Computed values

PdCl2 (Im-3m) by DFT (PBE) => formation energy from the elements -0.54 eV atom⁻¹ [experiment: PdCl2 (phase not stated): formation enthalpy = -190 kJ/mol (298 K)]
LiBi2SbO6 (R3) by HSE06 hybrid DFT => formation energy from the elements -1.38 eV atom⁻¹
PtPdSi (Pm) by DFT (PBEsol) => formation energy from the elements -0.72 eV atom⁻¹
ZnTe (R3m) by DFT (PBEsol) => formation energy from the elements -0.40 eV atom⁻¹ [experiment: ZnTe (F-43m): formation enthalpy = -28.5 kcal/mol (298 K)]
2H-GaP by r2SCAN meta-GGA => formation energy from the elements -0.52 eV atom⁻¹ [experiment: GaP (sphalerite, F-43m): formation enthalpy = -24.9 kcal/mol, or -0.54 eV/atom (298 K, from cell with black phosphorus, emf)]
ScAgSb2 (P4/nmm) by DFT (PBEsol) => formation energy from the elements -0.51 eV atom⁻¹
Cd2TlAsTe (P3m1) by r2SCANh => formation energy from the elements -0.35 eV atom⁻¹
SrVO2(PO4) (C2) by r2SCAN meta-GGA => formation energy from the elements -2.76 eV atom⁻¹
TlFe2S3 (P2_1/m) by r2SCAN meta-GGA => formation energy from the elements -0.59 eV atom⁻¹
WMo (P4/nmm) by PET-OMAD-S (machine-learned potential) => formation energy from the elements 0.00 eV atom⁻¹
FeNi3CuAl3 (P4mm) by WC => formation energy from the elements -0.42 eV atom⁻¹
Rh2Ir7C (P-3m1) by r2SCAN meta-GGA => formation energy from the elements 0.17 eV atom⁻¹
NbVN2 (P-6) by r2SCAN meta-GGA (remark: doubtful: it includes the strain energy of another functional's geometry) => formation energy from the elements -1.29 eV atom⁻¹
BaP8 (C2/m) by r2SCAN meta-GGA => formation energy from the elements -0.30 eV atom⁻¹
NaNb3O8 (C2/c) by DFT (PBEsol) => formation energy from the elements -2.66 eV atom⁻¹
MgNiO(OH)F (P3m1) by r2SCAN+U => formation energy from the elements -2.16 eV atom⁻¹
cubic Pb2ScTaO6 by HSE06 hybrid DFT => formation energy from the elements -2.39 eV atom⁻¹
MoSiC2 (R3m) by optB88-vdW (remark: doubtful: it includes the strain energy of another functional's geometry) => formation energy from the elements 0.22 eV atom⁻¹
Na2BaTiSe4 (Fddd) by DFT (PBE) => formation energy from the elements -1.39 eV atom⁻¹
VMoBr6 (P4_2/m) by r2SCAN+U+rVV10 => formation energy from the elements -0.92 eV atom⁻¹
U2Zr3SnSb3 (P6_3/mcm) by r2SCAN meta-GGA => formation energy from the elements -0.64 eV atom⁻¹
Ba2CuTa3O10 (P4/mmm) by r2SCAN+rVV10 => formation energy from the elements -2.99 eV atom⁻¹
In2TeSe (R3m) by PBE+D3 => formation energy from the elements -0.45 eV atom⁻¹
Pd6HgTe2 (I4mm) by r2SCAN meta-GGA => formation energy from the elements -0.29 eV atom⁻¹
V2MnSb3 (P6_3/mmc) by r2SCAN meta-GGA => formation energy from the elements -0.21 eV atom⁻¹
Cs2CdSnO4 (I-4) by r2SCAN meta-GGA => formation energy from the elements -1.58 eV atom⁻¹
CoAlCrO4 (Imma) by r2SCAN+U => formation energy from the elements -2.48 eV atom⁻¹
Rb2PtC2 (P-3m1) by SevenNet-l3i5+D3(BJ) (machine-learned potential) => formation energy from the elements -0.06 eV atom⁻¹
AuAg2In (P3m1) by rVV10 => formation energy from the elements 0.01 eV atom⁻¹
SrPd2Ag3 (Imm2) by r2SCAN meta-GGA => formation energy from the elements -0.30 eV atom⁻¹
Fe2CoNi (P4/mmm) by DFT (PBE) (remark: doubtful: it includes the strain energy of another functional's geometry) => formation energy from the elements 0.02 eV atom⁻¹
Rb3NiO4 (I-42m) by r2SCAN meta-GGA => formation energy from the elements -1.08 eV atom⁻¹